Calculated properties

crystal; symmetry; theory; workfunction [eV]
cubic Si20Sr4Zn3 (1 1 0) surface; Pm-3n; r2SCAN; 3.84